First-principles data

PBE+U run on lithium vanadium chromium oxide (Li₄VCr₃O₈) in C2, monoclinic (remark: another spin order may be lower) finished: magnetic moment per formula unit = 1.01 μB
DFT (r2SCAN) run on BaIr2O5 in Cmcm finished: magnetic moment = 0.03 μB/formula unit
r2SCANh run on Pb15Tm8CdSb8O48 in P1 (remark: 4f moments left out) finished: magnetic moment = 0.00 μB per formula unit
r2SCAN+rVV10 run on Na3YBr6 in Fddd finished: total magnetic moment = 0.00 μB/formula unit
DFT (r2SCAN) run on IrGe in Pnma finished: net magnetic moment per formula unit = 0.00 μB
PBEsol+SOC run on barium titanium ruthenium oxide (Ba₂TiRuO₆) in Fm3̄m, cubic finished: total magnetic moment = 1.97 μB per formula unit
r2SCAN+rVV10 run on iridium oxide (IrO₂) in Pa3̄, cubic finished: magnetic moment = 0.56 μB per formula unit
DFT-PBEsol run on Ti-Ta-Ag-Cu compound Ti₂Ta₂AgCu₅ in P4mm, tetragonal finished: total spin moment per formula unit = 0.42 μB
r2SCAN+U run on double perovskite Pr₂CoRuO₆ (remark: 4f moments left out) finished: total spin moment = 0.00 μB/formula unit
r2SCAN+U run on manganese gold oxide (Mn₂Au₂O₅) in P3̄m1, trigonal (remark: the magnetic order is undecided) finished: magnetic moment = 1.49 μB/formula unit
r2SCAN+rVV10 run on La2WO5(O2) in P3 finished: total spin moment = 0.00 μB per formula unit
DFT (r2SCAN) run on vanadium antimonide (V₃Sb₄) in C2/m, monoclinic finished: net magnetic moment = 0.00 μB per formula unit